Calculated properties

With DFT (r2SCAN), we obtain for Au$_{3}$Ge in Pmm2 a mean Bader basin volume V$_{Bader}$ of Au of 18.5 Å³ and a mean Bader basin volume V$_{Bader}$ of Ge of 15.6 Å³. Calculations on sulvanite Cu3NbTe4 in P-43m with r²SCAN+rVV10 yield a mean Bader basin volume V$_{Bader}$ of Cu of 16.0 Å³, a mean Bader basin volume V$_{Bader}$ of Nb of 15.8 Å³ and a mean Bader basin volume V$_{Bader}$ of Te of 35.5 Å³. Calculations on AuGa$_{7}$La$_{2}$ in P4mm with DFT (r2SCAN) yield a mean Bader basin volume V$_{Bader}$ of La of 23.1 Å³, a mean Bader basin volume V$_{Bader}$ of Au of 25.7 Å³ and a mean Bader basin volume V$_{Bader}$ of Ga of 19.0 Å³. Calculations on BaBiCaLaO$_{6}$ in P$\bar{1}$ with DFT (r2SCAN) yield a mean Bader basin volume V$_{Bader}$ of Ba of 22.9 Å³, a mean Bader basin volume V$_{Bader}$ of Ca of 13.6 Å³, a mean Bader basin volume V$_{Bader}$ of La of 18.2 Å³, a mean Bader basin volume V$_{Bader}$ of Bi of 12.6 Å³ and a mean Bader basin volume V$_{Bader}$ of O of 15.5 Å³. With DFT (r2SCAN), we obtain for La6Al2Sn in Immm a mean Bader basin volume V$_{Bader}$ of La of 31.5 Å³, a mean Bader basin volume V$_{Bader}$ of Al of 31.5 Å³ and a mean Bader basin volume V$_{Bader}$ of Sn of 47.0 Å³. With DFT (r2SCAN), we obtain for β-GaLiO$_{2}$ a mean Bader basin volume V$_{Bader}$ of Li of 3.0 Å³, a mean Bader basin volume V$_{Bader}$ of Ga of 8.7 Å³ and a mean Bader basin volume V$_{Bader}$ of O of 15.6 Å³. With DFT (r2SCAN), we obtain for CrN in I4/m a mean Bader basin volume V$_{Bader}$ of Cr of 9.5 Å³ and a mean Bader basin volume V$_{Bader}$ of N of 14.2 Å³. With DFT (r2SCAN), we obtain for Ba$_{3}$CCl$_{4}$O$_{3}$ in Pnma a mean Bader basin volume V$_{Bader}$ of Ba of 25.4 Å³, a mean Bader basin volume V$_{Bader}$ of C of 3.3 Å³, a mean Bader basin volume V$_{Bader}$ of O of 14.5 Å³ and a mean Bader basin volume V$_{Bader}$ of Cl of 31.9 Å³. With DFT (r2SCAN), we obtain for Cu$_{4}$Sc$_{3}$Zn$_{2}$ in C2/m a mean Bader basin volume V$_{Bader}$ of Sc of 11.9 Å³, a mean Bader basin volume V$_{Bader}$ of Cu of 18.4 Å³ and a mean Bader basin volume V$_{Bader}$ of Zn of 17.9 Å³. Calculations on GaIrV$_{6}$ in Pm$\bar{3}$ with DFT (r2SCAN) yield a mean Bader basin volume V$_{Bader}$ of V of 11.3 Å³, a mean Bader basin volume V$_{Bader}$ of Ir of 22.5 Å³ and a mean Bader basin volume V$_{Bader}$ of Ga of 17.1 Å³. Calculations on NaTbO2 in I41/amd with DFT (r2SCAN) yield a mean Bader basin volume V$_{Bader}$ of Na of 8.1 Å³, a mean Bader basin volume V$_{Bader}$ of Tb of 14.2 Å³ and a mean Bader basin volume V$_{Bader}$ of O of 16.4 Å³. With DFT (r2SCAN), we obtain for InNYZr$_{2}$ in P4/mmm a mean Bader basin volume V$_{Bader}$ of Y of 15.6 Å³, a mean Bader basin volume V$_{Bader}$ of Zr of 17.9 Å³, a mean Bader basin volume V$_{Bader}$ of In of 32.8 Å³ and a mean Bader basin volume V$_{Bader}$ of N of 13.4 Å³. Calculations on CuIr$_{2}$Rh$_{3}$ in P4/mmm with DFT (r2SCAN) yield a mean Bader basin volume V$_{Bader}$ of Rh of 13.7 Å³, a mean Bader basin volume V$_{Bader}$ of Ir of 14.7 Å³ and a mean Bader basin volume V$_{Bader}$ of Cu of 10.9 Å³. With r²SCAN+rVV10, we obtain for C$_{13}$H$_{13}$CuKN$_{2}$O$_{3}$S in P$\bar{1}$ a mean Bader basin volume V$_{Bader}$ of K of 20.8 Å³, a mean Bader basin volume V$_{Bader}$ of Cu of 10.9 Å³, a mean Bader basin volume V$_{Bader}$ of C of 9.3 Å³, a mean Bader basin volume V$_{Bader}$ of O of 16.3 Å³, a mean Bader basin volume V$_{Bader}$ of N of 14.2 Å³ and a mean Bader basin volume V$_{Bader}$ of H of 6.5 Å³. Calculations on Cl$_{4}$F$_{2}$Rb$_{2}$W in C2/m with r²SCAN+U+rVV10 yield a mean Bader basin volume V$_{Bader}$ of Rb of 26.2 Å³, a mean Bader basin volume V$_{Bader}$ of W of 12.3 Å³, a mean Bader basin volume V$_{Bader}$ of Cl of 29.3 Å³ and a mean Bader basin volume V$_{Bader}$ of F of 16.3 Å³. Calculations on Cl$_{2}$CoH$_{2}$MgO$_{2}$ in P3m1 with r²SCAN+U+rVV10 yield a mean Bader basin volume V$_{Bader}$ of Mg of 5.2 Å³, a mean Bader basin volume V$_{Bader}$ of Co of 10.2 Å³, a mean Bader basin volume V$_{Bader}$ of O of 15.5 Å³, a mean Bader basin volume V$_{Bader}$ of H of 2.1 Å³ and a mean Bader basin volume V$_{Bader}$ of Cl of 24.6 Å³. With r²SCAN+rVV10, we obtain for C$_{8}$H$_{10}$N$_{4}$O$_{5}$ in P$\bar{1}$ a mean Bader basin volume V$_{Bader}$ of C of 8.7 Å³, a mean Bader basin volume V$_{Bader}$ of H of 4.2 Å³, a mean Bader basin volume V$_{Bader}$ of O of 16.1 Å³ and a mean Bader basin volume V$_{Bader}$ of N of 12.2 Å³. Calculations on CaAg3Al5 in Cmcm with DFT (r2SCAN) yield a mean Bader basin volume V$_{Bader}$ of Ca of 15.9 Å³, a mean Bader basin volume V$_{Bader}$ of Ag of 30.8 Å³ and a mean Bader basin volume V$_{Bader}$ of Al of 13.5 Å³. With DFT (r2SCAN), we obtain for B$_{6}$Ni$_{20}$V$_{3}$ in Fm$\bar{3}$m a mean Bader basin volume V$_{Bader}$ of V of 9.4 Å³, a mean Bader basin volume V$_{Bader}$ of Ni of 10.4 Å³ and a mean Bader basin volume V$_{Bader}$ of B of 7.1 Å³. Calculations on La$_{5}$NiZn$_{2}$ in Pbam with DFT (r2SCAN) yield a mean Bader basin volume V$_{Bader}$ of La of 28.1 Å³, a mean Bader basin volume V$_{Bader}$ of Ni of 28.0 Å³ and a mean Bader basin volume V$_{Bader}$ of Zn of 31.6 Å³. With DFT (r2SCAN), we obtain for Ca$_{2}$Pt$_{4}$Sb$_{3}$Zn in P$\bar{4}$m2 a mean Bader basin volume V$_{Bader}$ of Ca of 14.7 Å³, a mean Bader basin volume V$_{Bader}$ of Pt of 25.9 Å³, a mean Bader basin volume V$_{Bader}$ of Zn of 14.8 Å³ and a mean Bader basin volume V$_{Bader}$ of Sb of 22.4 Å³. Calculations on Na$_{4}$PaPu$_{3}$S$_{8}$ in R$\bar{3}$m with DFT (r2SCAN) yield a mean Bader basin volume V$_{Bader}$ of Na of 9.6 Å³, a mean Bader basin volume V$_{Bader}$ of Pa of 20.5 Å³, a mean Bader basin volume V$_{Bader}$ of Pu of 21.1 Å³ and a mean Bader basin volume V$_{Bader}$ of S of 32.7 Å³. Calculations on Ba$_{5}$CaSr$_{12}$ in Cmmm with DFT (r2SCAN) yield a mean Bader basin volume V$_{Bader}$ of Ba of 54.1 Å³, a mean Bader basin volume V$_{Bader}$ of Sr of 59.0 Å³ and a mean Bader basin volume V$_{Bader}$ of Ca of 74.5 Å³. With DFT (r2SCAN), we obtain for AlAu$_{4}$Ca$_{2}$Ga$_{3}$ in P$\bar{4}$m2 a mean Bader basin volume V$_{Bader}$ of Ca of 14.5 Å³, a mean Bader basin volume V$_{Bader}$ of Au of 28.5 Å³, a mean Bader basin volume V$_{Bader}$ of Ga of 16.5 Å³ and a mean Bader basin volume V$_{Bader}$ of Al of 9.7 Å³.